| Compound | Space group | Theory | Remark | Frequency of the lowest Γ-point optical mode (negative values denote imaginary frequencies) [cm⁻¹] |
|---|---|---|---|---|
| HfZrNb2N4 | P-6m2 | PET-MAD-S 1.6 (machine-learned potential) | - | 102.8 |
| AuAg2In | P3m1 | PET-OMat-S (machine-learned potential) | doubtful: it relaxed to a cell whose proportions differ from the given one's by over 8% | 47.73 |